With SevenNet-l3i5 (machine-learned potential), we obtain for BaCaMg<sub>4</sub>Bi<sub>4</sub> [Cmme] a cell volume V of 1306 Å³ and a number of formula units Z of 4.
With optB86b-vdW, we obtain for CuPt-ordered Ga<sub>2</sub>AsP a cell volume V (hexagonal axes, 12 atoms) of 261.8 Å³ and a volume per atom of 21.82 Å³.
Calculations on Hf<sub>2</sub>S [P-3m1] with optB88-vdW yield a cell volume V (3 atoms) of 58.19 Å³.
With DFT (PBEsol), we obtain for Ag<sub>3</sub>PTe<sub>4</sub> [Pmn2<sub>1</sub>] a cell volume V of 467.2 Å³ and a number of atoms in the cell of 16.